[r²SCAN] La₅Pd₂Au intermetallic (I4/mcm): nearest neighbours (Pd–Pd) = 2.96 Å, nearest neighbours (La–Pd) = 3.09 Å, nearest neighbours (La–Au) = 3.36 Å
[r²SCAN] InAlMoO₆ (indium aluminum molybdenum oxide) (P4₂nm), at 600 K: lattice thermal conductivity (a) = 4.2 W/(m K), lattice thermal conductivity (b) = 4.2 W/(m K), lattice thermal conductivity (c) = 3.5 W/(m K)
[r2SCAN shifted to the HSE06 gap] ZrS₂ (zirconium disulfide) (C2/m): computed onset above band gap = 0.21 eV, onset of direct absorption at 10 per μm = 2.42 eV, direct absorption at 589 nm = 2.6 per μm, efficiency of an ideal solar cell 0.5 μm thick by direct absorption = 20.0 %
[r²SCAN] La₂RhN₃ (lanthanum rhodium nitride) (Immm), (011) slab, terminated by half a plane of N over Rh and, on the other side, terminated by half a plane of N over La: mean surface energy = 1.43 J/m², mean tensile surface stress averaged over directions = 0.3 N/m
[a learned potential] a-Ta-Si-Mg-O-N (cation ratio Ta:Si:Mg = 45:35:20, N/(N+O) = 0.4): density = 5.600 g/cm³, number density = 74.45 atoms/nm³, mean coordination of the cations = 4.756
[DD-RSH-CAM] Ruddlesden-Popper Ba₂ZrO₄ (I4/mmm): computed band gap by DD-RSH-CAM = 5.93 eV
[r²SCAN] HfIr₆Zn₅ intermetallic (Cmmm): plasma frequency = 5.65 eV, rms Fermi velocity = 6.84 ×10⁵ m/s, resistivity times mean free path = 11.1 ×10⁻¹⁶ Ω m², lowest plasma frequency = 5.29 eV, highest plasma frequency = 6.13 eV, resistivity times mean free path along best axis = 9.85 ×10⁻¹⁶ Ω m²
[r²SCAN] SrMg₃(P₂O₇)₂ (P2₁/c): shear modulus = 58.7 GPa, Young's modulus = 146 GPa, Poisson ratio = 0.24, density = 3.34 g/cm³, hydrostatic bulk modulus = 92.6 GPa, universal anisotropy index = 0.15
[EV93] Cs2PbSe2O8 (R-3m): mean electronic relative permittivity = 3.081, long-wavelength refractive index (mean over directions) = 1.755, birefringence (extraordinary less ordinary index) = -0.073
[r2SCAN+rVV10] Co₂FeAl(110)/AgI(110) stack: shortest distance across = 2.54 Å, interface dipole = 0.24 eV
[HSE] La₃RuI₃ (lanthanum ruthenium iodide) (P2₁/m): computed band gap = 0.13 eV
[r²SCAN] PdS₂O₇ (palladium(II) disulfate) (P2₁/c): volume = 13.3 Å³/atom
[r²SCAN] Cs₂CdZnF₆ (cesium cadmium zinc fluoride) (Fm3̄m): distance to the next valence band = 0.00 eV
[r2SCAN+rVV10] TaP(001)/TbN(100) stack: shortest distance across = 2.08 Å
[r2SCAN+rVV10] La2S3 (P21/m): computed band gap = 1.53 eV; vs expt.: La2S3 (phase not stated): band gap 2.8 eV
[r2SCAN+rVV10] HgNbBr₆ (mercury niobium bromide) (C2/m): hole mass (along [101]) = 0.40 m_e, hole mass (along [10−1]) = 8.2 m_e
[r²SCAN] NiRhZnIn intermetallic (F4̄3m): volume = 14.3 Å³/atom
[r²SCAN] Sr₃Ir₇Ga₂ intermetallic (R3̄m): permittivity at 633 nm (ε1) = -14, permittivity at 633 nm (ε2) = 25
[M05] MgAl₂Te₄ (magnesium aluminum telluride) (R3̄m): computed band gap = 2.39 eV
[r²SCAN] YAgGa5 (P4/mmm): nearest neighbours (Ag–Ga) = 2.64 Å, nearest neighbours (Ga–Ga) = 2.86 Å, nearest neighbours (Y–Ga) = 2.99 Å
[r²SCAN] Sc₆CN₂ (C2/m), neutral missing Sc atom, site 4i at 0.17 0 0.57, Sc-rich: formation energy = 2.92 eV
[r2SCAN+rVV10 with HSE06 band edges] SrS(100) on PbS(100), coincidence cell 2: valence offset (film less substrate) = -1.21 eV, conduction offset (film less substrate) = 1.76 eV
[HSE] C10H8Cl4O6Pb (C2/c): computed least direct gap = 4.68 eV, computed band gap with spin-orbit coupling = 4.60 eV, computed least direct gap with spin-orbit coupling = 4.60 eV
[r²SCAN] NaCl-type thulium monosulfide: formation energy = -2.21 eV/atom
[r²SCAN] Ca₂BN₂Cl (Pnma), at 300 K: lattice thermal conductivity within one 100 nm grain (a) = 2.3 W/(m K), lattice thermal conductivity within one 100 nm grain (b) = 4.9 W/(m K), lattice thermal conductivity within one 100 nm grain (c) = 2.2 W/(m K)
[MACE-MPA-0 (machine-learned potential)] RhCo₂Ir₉ intermetallic (P4/mmm): lowest optical phonon at the zone centre (negative if imaginary) = 81.64 cm⁻¹
[r²SCAN] NiRhSi₂ (nickel rhodium silicide) (P4mm): reflectance (450 nm) = 46 %, reflectance (550 nm) = 50 %, reflectance (633 nm) = 50 %, reflectance (650 nm) = 49 %
[r2SCAN+U] Mn₃Sb(PO₄)₄ (Pm): hole mass (along b) = 7.2 m_e
[r2SCAN with spin–orbit coupling] AgCuHgGeS₄ (I4̄) (remark: The undoped crystal's own electrons and holes change the coefficient by 10 μV/K or more up to 10¹⁸ per cm³ at 300 K, up to 10¹⁹ at 600 K and up to 10²⁰ at 900 K, and the second set's often at heavier doping and lower temperature too. Those values, of which some even have their sign reversed, hang on the gap, and on giving electrons and holes the same relaxation time. r2SCAN usually makes a gap too narrow. HSE06 gives these bands a gap of 1.03 eV): undoped Seebeck coefficient with scattering by density of states (300 K) = -397 μV/K, undoped Seebeck coefficient with scattering by density of states (600 K) = -181 μV/K, undoped Seebeck coefficient with scattering by density of states (900 K) = -116 μV/K
[r2SCAN+rVV10] SrCaP₂ (strontium calcium phosphide) (P6̄2m), at 300 K: frequency below which heat is carried in 100 nm grains (50%) = 85 cm-1, frequency below which heat is carried in 100 nm grains (90%) = 189 cm-1
[r²SCAN] CdHg₃STe₃ (Amm2): formation energy = -0.25 eV/atom
[r2SCAN+SOC] Mg₂AuGa₂ intermetallic (C2/m): density of states within about 0.4 eV of the Fermi level = 0.282 states/eV per atom